formula, space group, case, functional, core-level shift [eV], core-level shift excluding final-state screening [eV], screening contribution to the core-level shift [eV]
Os2TbSi2, I4/mmm, "Tb 3d core level, reference: terbium, in space group 194", r2SCAN, 0.39, -0.26, 0.66
Ca2BiF, P21/c, "F 1s core level, reference: LiF, in space group 225", r2SCAN, 4.45, 6.26, -1.81